Pd14PtAg (Amm2)
functional: DFT-r2SCAN
distance to the convex hull: 25 meV/atom
E_coh: 4.11 eV atom⁻¹
DOS at E_F: 1.22 per eV per atom
band-structure Sommerfeld coefficient γ_band: 45.9 mJ/(mol K²)
density: 12.29 g/cc
formation energy per atom including spin-orbit coupling: 0.006 eV atom⁻¹

Sr3In (Immm)
functional: DFT-r2SCAN
distance to the convex hull: 93 meV/atom
E_coh: 2.20 eV atom⁻¹
DOS at E_F: 0.67 per eV per atom
band-structure Sommerfeld coefficient γ_band: 6.36 mJ/(mol K²)
density: 3.59 g/cc

BaMn3O6 (C2/m)
functional: DFT-r2SCAN
distance to the convex hull: 49 meV/atom
E_coh: 5.18 eV atom⁻¹
DOS at E_F: 0.15 per eV per atom
band-structure Sommerfeld coefficient γ_band: 3.5 mJ/(mol K²)
density: 5.76 g/cc

Zr4BBr6 (Pbam)
functional: r²SCAN+rVV10
distance to the convex hull: 0.0 meV/atom
E_coh: 5.02 eV atom⁻¹
DOS at E_F: 0.30 per eV per atom
band-structure Sommerfeld coefficient γ_band: 7.7 mJ/(mol K²)
density: 4.92 g/cc

SrCa2Au3 (P4/mmm)
functional: DFT-r2SCAN
distance to the convex hull: 49 meV/atom
E_coh: 3.50 eV atom⁻¹
DOS at E_F: 0.67 per eV per atom
band-structure Sommerfeld coefficient γ_band: 9.42 mJ/(mol K²)
density: 8.48 g/cc
formation energy per atom including spin-orbit coupling: -0.795 eV atom⁻¹

amorphous Fe75B20Ni5
functional: DFT-r2SCAN
remark: a learned potential made the glass
vibrational entropy at 300 K: 2.99 k_B per atom
zero-point vibrational energy (ZPVE): 48.6 meV/atom

Cr2Ni3Rh4 (C2/m)
functional: DFT-r2SCAN
distance to the convex hull: 57 meV/atom
E_coh: 4.79 eV atom⁻¹
DOS at E_F: 0.89 per eV per atom
band-structure Sommerfeld coefficient γ_band: 18.90 mJ/(mol K²)
density: 10.08 g/cc

Co65Nb20Si15 amorphous alloy
functional: DFT-r2SCAN
remark: a learned potential made the glass
vibrational entropy at 300 K: 3.46 k_B per atom
zero-point vibrational energy (ZPVE): 38.8 meV/atom

Cu4ZnSn (F-43m)
functional: DFT-r2SCAN
distance to the convex hull: 77 meV/atom
E_coh: 3.36 eV atom⁻¹
DOS at E_F: 0.20 per eV per atom
band-structure Sommerfeld coefficient γ_band: 2.82 mJ/(mol K²)
density: 8.82 g/cc
formation energy per atom including spin-orbit coupling: 0.028 eV atom⁻¹

Ag2SiS3 (P21/c)
functional: r²SCAN, quasi-harmonic to first order, at constant pressure, with the electrons' part, if any
C_P (r²SCAN, T = 300 K): 135.6 J/(mol K)

La2In3Ga (Pmm2)
functional: DFT-r2SCAN
distance to the convex hull: 39 meV/atom
E_coh: 3.65 eV atom⁻¹
DOS at E_F: 0.47 per eV per atom
band-structure Sommerfeld coefficient γ_band: 6.66 mJ/(mol K²)
density: 6.77 g/cc

B1 TaC
functional: DFT-r2SCAN
SC gap: 1.9 meV
relative variation of the superconducting energy gap Δ: 26 %
London length λ_L: 33 nm
SC coherence length (ξ): 58 nm
Sommerfeld constant γ including the electron-phonon factor (1 + λ): 2.8 mJ/(K² mol of formula units)
sum of the spin-up and spin-down DOS at the Fermi energy: 0.30 per eV per atom
measured: Sommerfeld coefficient = 3.2 mJ/(mol K²) (nearly stoichiometric composition)